First-principles data

r2SCAN+rVV10 predicts that bismuth selenide (Bi$_{2}$Se) (P$\bar{3}$m1, No. 164) has a distance between the nearest bismuth and selenium atoms of 2.90 Å and a shortest Bi–Bi distance of 3.02 Å.
DFT (r2SCAN) predicts that HfTi2As2 (P4/mbm) has a distance between the nearest titanium and arsenic atoms of 2.66 Å and a distance between the nearest hafnium and arsenic atoms of 2.70 Å.